DFT results

Task: estimate the r2SCAN, with a whole hole result for Cu2GaAlS4 [#82] (element: S, hole: whole).
Answer: position of the first maximum in the first derivative of the full-core-hole S K-edge XAS spectrum 2471.9 eV, position of the first S K-edge XANES peak (full core hole) 2475.3 eV, absorption cross-section at the first S K-edge peak with a full core hole 0.150 Mb and photon energy of the most intense S 1s NEXAFS resonance with a full core hole 2475.3 eV